DFT results

- chalcopyrite AIS (I-42d, No. 122): r²SCAN unit cell volume 393.4 Å³, number of atoms in the cell 16
- GeSSe (Imma): PET-OMat-S (machine-learned potential) unit-cell volume (24 atoms) 522.2 Å³, volume per atom 21.76 Å³
- tetragonal SnGe₂ (I4/mmm, No. 139): LDA volume of the unit cell 123.4 Å³, number of atoms in the cell 6
- tetragonal InY₃N₄ (I4/mmm, No. 139): r²SCAN unit-cell volume (Z = 2) 227.6 Å³, volume per atom 14.23 Å³
- orthorhombic CrLiNaO₄ (Cmcm, No. 63): r2SCAN+U volume of the unit cell (Z = 4) 346.1 Å³, volume per atom 12.36 Å³
- cubic SnIn₃ (Pm-3m, No. 221): GGA-PBEsol conventional cell volume (Z = 1) 103.2 Å³
- KAlTe2 (I4/mcm): HSE conventional cell volume 525.5 Å³, number of atoms in the cell 16
- monoclinic NbBiBa₂O₆ (C2/m, No. 12): MACE-MPA-0+D3(BJ) (machine-learned potential) unit cell volume 322.4 Å³, number of formula units Z 2
- orthorhombic InYBa₂Te₅ (Cmc2₁, No. 36): r2SCAN+rVV10 unit cell volume (36 atoms) 1310 Å³
- trigonal B₂NSb (P3m1, No. 156): GGA-PBE unit cell volume (Z = 1) 48.92 Å³
- yavapaiite-type ZrBaP₂O₈: HSE unit cell volume 363.4 Å³, number of atoms in the cell 24
- rock-salt barium selenide (Fm-3m, No. 225): TPSS volume of the conventional unit cell (8 atoms) 294.0 Å³, volume per atom 36.75 Å³
- trigonal ordered Si₀.₅Sn₀.₅ (P3m1, No. 156): LDA unit cell volume 206.4 Å³, number of atoms in the cell 8, volume per atom 25.80 Å³
- tetragonal GaInNa₂Se₄ (I-42m, No. 121): HSE unit-cell volume 460.0 Å³, number of formula units Z 2
- monoclinic YCaSr₂Te₄ (P2/m, No. 10): r2SCAN+rVV10 cell volume V 265.3 Å³, number of atoms in the cell 8, volume per atom 33.16 Å³
- monoclinic PtPd₃Zr₄Ge₄ (Pm, No. 6): MACE-MPA-0 (machine-learned potential) cell volume V 208.3 Å³, number of formula units Z 1